First-principles data

1. monoclinic Pt2 Si4 Zr3 [No. 12], -0.75% biaxial strain parallel to (010): TASK power reflection coefficient at 589 nm 51.02 %, n at 589 nm 3.383, imaginary refractive index (589 nm) 2.901, n at 193 nm 2.012, imaginary refractive index (193 nm) 2.157
2. orthorhombic Al6 Pt5 [No. 71], constrained to the Ni5Al6 lattice: r²SCAN power reflection coefficient at 589 nm 57.07 %, n at 589 nm 2.084, imaginary refractive index (589 nm) 3.147, n at 193 nm 1.941, imaginary refractive index (193 nm) 1.504
3. orthorhombic O4 Ti3 [No. 69]: PBEsol power reflection coefficient at 589 nm 79.99 %, n at 589 nm 0.673, n at 193 nm 2.538
4. tetragonal Cd3 S1 Se3 Sn1 [No. 107]: PBEsol power reflection coefficient at 589 nm 39.20 %, n at 589 nm 3.298, imaginary refractive index (589 nm) 1.796, n at 193 nm 1.186, imaginary refractive index (193 nm) 1.810
5. Ba2GeO4 [I4/mmm]: r²SCAN power reflection coefficient at 589 nm 12.75 %, n at 589 nm 2.111, imaginary refractive index (589 nm) 0.000, n at 193 nm 2.418; vs expt.: Ba2GeO4 (orthorhombic, Pnma): refractive index = 1.87 (at 589 nm, greatest principal value)
6. CuAl2-type dichromium boride, +2% [001] uniaxial strain: MN15-L power reflection coefficient at 589 nm 61.02 %, n at 589 nm 3.540, imaginary refractive index (589 nm) 3.965, n at 193 nm 1.422, imaginary refractive index (193 nm) 2.560
7. tetragonal Co1 Ge2 Ni3 [No. 99], constrained to the PtNi3Ge2 lattice: PBEsol power reflection coefficient at 589 nm 58.03 %, n at 589 nm 2.957, imaginary refractive index (589 nm) 3.539, n at 193 nm 1.386, imaginary refractive index (193 nm) 1.886
8. orthorhombic Al1 N2 Sc1 [No. 26]: HSE06+BSE power reflection coefficient at 589 nm 18.86 %, n at 589 nm 2.536